Simulation summary

| Crystal | Symmetry | Method | Result |
|---|---|---|---|
| Co2SeS | P2 | r²SCAN+rVV10 | stiffness coefficient c46 -3.3 GPa |
| PbZrO4 | I4_1/a | DFT (r2SCAN) | conduction-band density-of-states effective mass 0.43 mₑ; effective DOS Nc (T = 300 K) 7.1e+18 cm⁻³; E_CB2 − E_CB1 1.29 eV; hole mass 4.0 mₑ; hole DOS mass mdh 4.5 mₑ; effective density of states in the valence band at 300 K 2.4e+20 cm⁻³ |